First-principles data

* GdNpCl6 (space group C2): r²SCAN+rVV10 energy above hull 106 meV/atom, cohesive energy 4.64 eV/atom, density 3.99 g/cm³, formation energy with spin-orbit coupling -2.476 eV/atom
* K2TaBr2Cl4 (space group #12): r²SCAN+rVV10 energy above hull 17 meV/atom, cohesive energy 3.84 eV/atom, density 3.70 g/cm³, formation energy with spin-orbit coupling -1.792 eV/atom
* C13H13BrO3S (space group P-1): r²SCAN+rVV10 energy above hull 183 meV/atom, cohesive energy 4.86 eV/atom, density 1.71 g/cm³
* K3MnIn3Br8 (space group #166): r²SCAN+U+rVV10 energy above hull 61 meV/atom, density 3.52 g/cm³
* YFeF6 (space group #225): r²SCAN+U energy above hull 59 meV/atom, density 3.10 g/cm³
* Cs2La2PaSe6 (space group C2/m): r²SCAN+rVV10 energy above hull 23 meV/atom, cohesive energy 4.97 eV/atom, density 4.99 g/cm³, formation energy with spin-orbit coupling -1.964 eV/atom
* BaReF8 (space group P4/nmm): r²SCAN energy above hull 0.0 meV/atom, cohesive energy 4.64 eV/atom, density 6.12 g/cm³, formation energy with spin-orbit coupling -2.967 eV/atom
* AgCu2RuF8 (space group P-1): r²SCAN energy above hull 51 meV/atom, cohesive energy 3.70 eV/atom, density 5.17 g/cm³
* RbBaPuO4 (space group #107): r²SCAN+U energy above hull 0.0 meV/atom, density 6.83 g/cm³
* CaCuNpSe3 (space group #63): r²SCAN energy above hull 25 meV/atom, cohesive energy 4.59 eV/atom, density 6.56 g/cm³, formation energy with spin-orbit coupling -1.573 eV/atom
* MgCoO3 (space group #62): r²SCAN+U energy above hull 170 meV/atom, density 4.96 g/cm³
* Sr2CeN2Cl2 (space group I4/mmm): r²SCAN energy above hull 67 meV/atom, cohesive energy 4.77 eV/atom, density 4.46 g/cm³
* NaSeO2Cl (space group P21/m): r²SCAN energy above hull 63 meV/atom, cohesive energy 3.32 eV/atom, density 3.31 g/cm³
* KNa2FeH6 (space group #2): r²SCAN energy above hull 60 meV/atom, cohesive energy 2.33 eV/atom, density 2.05 g/cm³
* KZn2Br5 (space group P21/m): r²SCAN+rVV10 energy above hull 36 meV/atom, cohesive energy 2.69 eV/atom, density 3.87 g/cm³
* CuAl2(P2O7)2 (space group P21/c): r²SCAN+U energy above hull 0.0 meV/atom, density 3.10 g/cm³